DFT results

According to HISS, WPt2Cd (P4/mmm) has a cell volume of 63.67 Å³ and a number of formula units Z of 1.
According to r²SCAN, KCuGaO3 (C2/c) has a unit cell volume of 323.8 Å³ and a number of formula units Z of 4.
At the PET-OMAD-S+D3(BJ) (machine-learned potential) level, Bi3SbSe2Te4 (Pm) shows a volume of the unit cell (10 atoms) of 293.6 Å³.
According to r²SCAN+rVV10, orthorhombic Bi5La2Sn (Cmmm) has a unit cell volume of 484.3 Å³, a number of formula units Z of 2 and a volume per atom of 30.27 Å³.
At the LDA level, tetragonal Cd3PbS3Se (P4/mmm) shows a unit cell volume (8 atoms) of 168.2 Å³.
At the r²SCAN-L level, β-F2Pb shows a unit cell volume (Z = 4) of 209.5 Å³.
At the vdW-DF-C09 level, zincblende GaSb shows a cell volume of 234.6 Å³ and a number of atoms in the cell of 8.
At the r²SCAN+rVV10 level, tetragonal BiLaTe (P4/nmm) shows a cell volume of 195.7 Å³ and a number of formula units Z of 2.
According to r²SCAN+rVV10, monoclinic CsInSb4 (C2) has a volume of the conventional unit cell (Z = 2) of 482.6 Å³ and a volume per atom of 40.22 Å³.
According to HSE06, rhombohedral Ba3Cr2S6 (R-3c) has a unit cell volume (hexagonal axes, 66 atoms) of 1566 Å³.
At the PET-MAD-S 1.6 (machine-learned potential) level, NaNCO (R3m) shows a unit cell volume (hexagonal axes) of 167.2 Å³ and a number of formula units Z of 3.
According to optB88-vdW, Sc2AuIn (P4/mmm) has a volume of the unit cell of 84.29 Å³ and a number of formula units Z of 1.
According to rVV10, triclinic AsF4O4P3 (P1) has a unit cell volume (12 atoms) of 192.2 Å³ and a volume per atom of 16.01 Å³.
At the HISS level, orthorhombic PtRuW2 (Cmmm) shows a volume of the unit cell of 117.3 Å³, a number of atoms in the cell of 8 and a volume per atom of 14.66 Å³.
At the PBE level, trigonal As2GaIn (P3m1) shows a unit-cell volume of 107.7 Å³, a number of formula units Z of 1 and a volume per atom of 26.92 Å³.
At the WC level, tetragonal Cd2SeTe (P-4m2) shows a unit cell volume of 125.1 Å³ and a number of formula units Z of 1.
According to rev-vdW-DF2, trigonal Ge2InScSe5 (P3m1) has a unit cell volume (Z = 1) of 218.3 Å³.
At the PBE level, trigonal As2CaV2 (P-3m1) shows a unit-cell volume of 98.67 Å³, a number of formula units Z of 1 and a volume per atom of 19.73 Å³.
According to r²SCAN, cubic AtTl (Fm-3m) has a unit cell volume (8 atoms) of 367.3 Å³.
According to PBEsol, trigonal CdTe6Zn5 (P31m) has a conventional cell volume of 346.3 Å³ and a number of formula units Z of 1.
According to PBEsol, MgGeN2 (I-42d) has a unit cell volume (Z = 4) of 188.1 Å³.
According to SevenNet-0 (machine-learned potential), cubic BaO6SrTeZn (F-43m) has a volume of the unit cell (40 atoms) of 543.4 Å³ and a volume per atom of 13.58 Å³.
According to PBE, cubic FHSc (F-43m) has a cell volume of 132.2 Å³, a number of formula units Z of 4 and a volume per atom of 11.02 Å³.
According to EAM (force field), trigonal AgCu3Ti2 (P3m1) has a cell volume of 90.82 Å³ and a number of formula units Z of 1.
At the LAK level, cubic CdPd3 (Pm-3m) shows a volume of the conventional unit cell of 69.80 Å³, a number of formula units Z of 1 and a volume per atom of 17.45 Å³.
At the HSE06 level, Pt3SiGe4 (Pm) shows a cell volume (8 atoms) of 141.1 Å³.
At the r²SCAN+U level, tetragonal Ba2Mn2O5 (I4/mmm) shows a volume of the unit cell of 253.4 Å³, a number of atoms in the cell of 18 and a volume per atom of 14.08 Å³.
At the r²SCAN level, tetragonal MoPd5Zn4 (P4/mmm) shows a volume of the unit cell (10 atoms) of 141.1 Å³ and a volume per atom of 14.11 Å³.
According to MACE-MPA-0 (machine-learned potential), monoclinic NiPdSn (P2_1/m) has a unit cell volume of 95.54 Å³ and a number of formula units Z of 2.
At the r²SCAN+D3(BJ) level, rhombohedral FGaS (R3m) shows a unit cell volume (hexagonal axes) of 171.1 Å³ and a number of formula units Z of 3.
At the PET-OMat-S (machine-learned potential) level, CoTiN2 (P3m1) shows a unit cell volume of 39.60 Å³ and a number of atoms in the cell of 4.
At the r²SCAN level, monoclinic AlCoLaO6Y (Pc) shows a unit cell volume (20 atoms) of 212.2 Å³ and a volume per atom of 10.61 Å³.